Crystal  Symmetry  Functional  Remark  Magnetic moment per formula unit [μB]
AgSe  #61  r2SCAN  -  0.00
CuMnOSe  #1  r²SCAN+rVV10  -  0.71
FePV  #62  PBE  -  0.00
Y15C19  P4/mnc  r2SCAN  -  0.00
IInTe  #29  HSE06+D3  -  0.00
AlSe3Ti  #62  r²SCAN+rVV10  -  0.00
Na2Se4SnSr  #42  r²SCAN+rVV10  -  0.00
Ba2TiPoO6  Fm-3m  HSE06  -  0.00
Gd2NaTe3  #71  r2SCAN  -  0.00
Mn2O5P  #14  r²SCAN+U  -  4.0
Sr-gehlenite (Al2O7SiSr2)  #113  r²SCAN+rVV10  -  0.00
CaCuIn4  Cmcm  r2SCAN  -  0.00
CrNiO5P  #62  r2SCAN  -  1.00
antimony(III) selenide  #64  SCAN  -  0.00
Co2Zn11  I-43m  r2SCAN  -  1.42
copper metasilicate  #51  B1WC  not the ground state  1.0
NbPSi  #129  r2SCAN  -  0.00
As2CuMnY  #119  HSE06  not the ground state  4.11
Pu3Rb2Se6  #12  r²SCAN+rVV10  -  14.00
Ni4Ag  I4/m  optB88-vdW+SOC  another spin order may be lower  2.05
Fe3Ga8InSc3  #221  r2SCAN  the magnetic order is undecided  0.00
Al6O15V4  #1  PBE+U  -  0.00
Ni3Ga  Pm-3m  r2SCAN  -  1.0
U4C2N  R-3m  r2SCAN  -  0.00